## Sn3CGe2 (I-4m2)
vdW-DF-cx results
volume of the conventional unit cell (Z = 2): 297.7 Å³

## In3Ga2P4As (Imm2)
PET-OMAD-S+D3(BJ) (machine-learned potential) results
cell volume V (20 atoms): 461.0 Å³

## GaAl3P4 (Pmn21)
r²SCAN+rVV10 results
volume of the conventional unit cell: 325.3 Å³
number of formula units Z: 2

## Zn3MgO (Pm-3m)
HSEsol+SOC results
cell volume V: 75.49 Å³
number of atoms in the cell: 5

## La₄RhGa₁₂ (Im3̄m)
DFT (r2SCAN) results
volume of the unit cell: 699.4 Å³
number of atoms in the cell: 34

## Pt₄Cu₃Au₁₂ (R3)
DFT (r2SCAN) results
conventional cell volume (hexagonal axes): 922.3 Å³
number of formula units Z: 3

## TaW₂Ge (Ama2)
SevenNet-0 (machine-learned potential) results
unit cell volume (16 atoms): 254.6 Å³

## SrCaSi₄ (I4̄m2)
MACE-MPA-0 (machine-learned potential) results
unit cell volume: 259.3 Å³
number of formula units Z: 2
volume per atom: 21.61 Å³

## TaNb₂B₂ (P4/mbm)
DFT (PBE) results
volume of the conventional unit cell (Z = 2): 127.5 Å³

## MoWP₂O₁₀ (P4mm)
DFT (PBEsol) results
volume of the conventional unit cell: 160.2 Å³
number of formula units Z: 1

## Na₂MnFeH₆ (R3m)
DFT (PBE) results
conventional cell volume (hexagonal axes, Z = 3): 296.7 Å³
volume per atom: 9.890 Å³

## AuRhSe₂ (P6₃/mmc)
DFT (PBEsol) results
unit cell volume: 172.0 Å³
number of formula units Z: 2

## TiTcO₄ (I4₁md)
r²SCAN+U results
unit cell volume (24 atoms): 258.7 Å³

## NdPO4 (P21/c)
r²SCAN+D3 results
volume of the unit cell (24 atoms): 291.6 Å³

## MgAg₂SiSe₄ (I4̄2m)
r²SCAN+SOC results
cell volume: 402.7 Å³
number of formula units Z: 2

## Ca2MgAl6C6 (P-31m)
DFT (PBEsol) results
conventional cell volume: 186.5 Å³
number of atoms in the cell: 15

## NaBaLaWO₆ (F4̄3m)
hybrid DFT (HSE06) results
cell volume V: 623.7 Å³
number of atoms in the cell: 40

## Ba₂Mn₃As₂O₂ (I4̄m2)
SOGGA results
unit cell volume: 321.5 Å³
number of formula units Z: 2

## WNi8 (I4/mmm)
hybrid DFT (HSE06) results
cell volume: 196.5 Å³
number of formula units Z: 2

## rutile titania
DFT (PBE) results
conventional cell volume: 64.00 Å³
number of formula units Z: 2

## LiSc7Al(NH)(NH2)3F20 (P1)
DFT (r2SCAN) results
cell volume V (Z = 1): 460.8 Å³

## Ge₂C₃Si₃ (P3m1)
SevenNet-0 (machine-learned potential) results
cell volume V: 118.7 Å³
number of formula units Z: 1
volume per atom: 14.84 Å³

## Co₃O₂F₄ (P2₁)
DFT (r2SCAN) results
cell volume V (Z = 2): 191.9 Å³
volume per atom: 10.66 Å³

## Li₂CeUF₈ (I4̄)
r²SCAN+U results
unit cell volume (Z = 2): 325.0 Å³

## PbZn₃Se₂Te₂ (Amm2)
PET-OMAD-S (machine-learned potential) results
unit-cell volume (16 atoms): 438.4 Å³
volume per atom: 27.40 Å³

## BaAg₂As₂ (I4/mmm)
MS-B86bl results
cell volume: 234.3 Å³
number of formula units Z: 2
volume per atom: 23.43 Å³

## hcp copper (P6₃/mmc)
DFT (PBE) results
unit cell volume: 24.40 Å³
number of atoms in the cell: 2
volume per atom: 12.20 Å³

## Mg₂BeHg₉S₆Te₆ (Cm)
hybrid DFT (HSE06) results
cell volume (48 atoms): 1390 Å³

## Pb₂SnTiO₆ (I4/m)
RPBE results
unit-cell volume (Z = 2): 270.1 Å³

## RhClI₂ (C2/m)
r²SCAN+D3(BJ) results
unit-cell volume: 477.2 Å³
number of formula units Z: 4

## Sr3VIr2O9 (P63/mmc)
PBE+U results
volume of the conventional unit cell (Z = 2): 384.0 Å³

## LaZn2GaAl (Imm2)
DFT (PBEsol) results
cell volume V (Z = 2): 191.1 Å³
volume per atom: 19.11 Å³